Simulation summary

Formula, Space group, System, Theory, Remark, Result
Ba2PdPtIn4, Amm2, -, r2SCAN meta-GGA, -, L* 77; CIELAB red-green coordinate a* 1; CIELAB b* 1; chroma C* 1
tetragonal YSc2Al9, #123, -, r2SCAN meta-GGA, -, ⟨V_Bader⟩(Y) 15.4 Å3; ⟨V_Bader⟩(Sc) 11.6 Å3; ⟨V_Bader⟩(Al) 19.4 Å3
K3LuIr2O9, P63/mmc, -, r2SCAN meta-GGA, -, occupation n_5d per Ir atom 6.1; normalized first moment of the occupied Ir 5d projected density of states about the VBM -5.00 eV; occupation n_2p per O atom 4.9; normalized first moment of the occupied O 2p projected density of states about the VBM -3.06 eV
tetragonal AgZn2AlSe4, #121, Al_Zn center, HSE06 hybrid DFT, -, (+/0) thermodynamic transition level above the valence band edge 2.19 eV; (+/0) thermodynamic transition level below the conduction band edge 0.03 eV
LuBiO4, C2/c, "(010) surface, ending in 2 O over Lu", r2SCAN meta-GGA, -, direction-averaged surface stress (tensile positive) 1.5 N/m
Ca2Fe3Si4, Cmcm, -, r2SCAN meta-GGA, -, volume 16.4 Å³ per atom
monoclinic Pb3BiAuSeS4, #8, -, HSE06 with spin-orbit coupling, -, "CB-edge spin splitting Δc from HSE06 207 meV; HSE06 Rashba fraction of the CBM spin texture 40 %; proportion of conduction band edge spin polarization along one axis, HSE06 hybrid functional 98 %; overall proportion of CBM spin polarization along one axis from HSE06 77 %; valley splitting Δv of the valence band edge at the HSE06 level 0.000 meV"
MoS2, P-6m2, -, r2SCAN with spin–orbit coupling, -, "S (undoped, τ ∝ 1/DOS, 900 K) 501 μV/K"
tetragonal Fe2PtH, #107, -, r2SCAN meta-GGA, -, formation energy per atom -0.09 eV per atom
cubic Pd7Ag, #225, -, r2SCAN meta-GGA, -, density of states at the Fermi energy 1.14 per eV per atom
monoclinic Ag2CdSnSe4, #6, "In_Cd center, on 1 of 4 sublattice sites", r2SCAN meta-GGA, -, lattice parameter a 7.024 Å; cell length b 4.319 Å; c 7.485 Å; average distance from the dopant site to its 4 nearest neighbors 2.610 Å; per-atom volume change ΔV/V0 0.393 %
KCd(NO2)3, R3, holes, r2SCAN with spin–orbit coupling, -, thermopower at 300 K for a doping level of 1e+18 cm⁻³ 720 μV/K; thermopower at 300 K for a doping level of 1e+19 cm⁻³ 522 μV/K; thermopower at 300 K for a doping level of 1e+20 cm⁻³ 323 μV/K; thermopower at 300 K for a doping level of 1e+21 cm⁻³ 126 μV/K
tetragonal Zr2MoGe2, #127, "(100) face, 10.2 Å thick film", HISS+SOC, -, N(E) within ~0.2 eV of EF 0.563 states/eV per atom
P63/mmc Zr2InN(10-10) on P4/nmm Ba2OTe(001), -, -, r2SCAN+rVV10, this method failed a lab check: work of separation, work of separation per unit area 0.432 J/m2
rhombohedral YInSe2, #166, -, DFT (PBEsol), -, softest optical mode frequency at q = 0 (negative if unstable) 52.78 cm^-1
hexagonal Zr3CoNiRhAl3, #174, -, r2SCAN meta-GGA, -, minimum Ni–Al interatomic distance 2.43 Å; minimum Zr–Co interatomic distance 2.69 Å; minimum Rh–Al interatomic distance 2.70 Å
monoclinic Zn4GaAl5, #12, -, r2SCAN meta-GGA, -, occupation n_3p per Al atom 2.5; occupied Al 3p band center relative to the Fermi level -4.46 eV
triclinic C18H14Cl4N2O6, #2, -, r2SCAN+rVV10, -, me* along a 20 m_e
hexagonal HoHSe, #187, "(0001) face, outermost layer a half layer of Se, subsurface HoH, from the bulk band edges", HSE06 hybrid DFT, 4f levels left out, surface ionization potential 6.46 eV
CdN6, C2, at 15 GPa, HSE06 hybrid DFT, -, computed energy band gap 2.45 eV
triclinic C14H15N3, #2, -, r2SCAN+rVV10, -, minimum C–H interatomic distance 1.08 Å; minimum C–N interatomic distance 1.16 Å; shortest C–C distance 1.37 Å
cubic MnGa, #198, -, PET-OMat-S (machine-learned potential), -, softest optical mode frequency at q = 0 (negative if unstable) 86.87 cm^-1
tetragonal YAgS2, #113, -, PET-MAD-S 1.6 (machine-learned potential), -, stiffness matrix element C44 30.98 GPa; Poisson's ratio νH in the Hill approximation 0.297; longitudinal sound velocity vl (polycrystalline) 4.816 km/s; isotropic aggregate VS 2.589 km/s; Debye temperature derived from elastic moduli 307.4 K
ScRuRhSi, F-43m, -, r2SCAN meta-GGA, -, elastic stiffness C11 393 GPa; elastic stiffness C12 123 GPa; elastic stiffness C44 94.3 GPa